First-principles data

[r2SCAN meta-GGA] CaSrCrSnO6 (F-43m): ρ = 5.423 g/cm3, average nearest-neighbor distance = 2.089 angstrom, cell length a = 7.846 angstrom, mean distance between the calcium site and the 12 closest atoms = 2.775 angstrom
[r2SCAN meta-GGA] Fe4Pt5Al (P4/mmm): calculated band gap Eg = 0.00 eV